{"formula": "La2AgAu", "sg": "Pmc21", "xc": "r2SCAN meta-GGA", "bulk modulus K [GPa]": 62}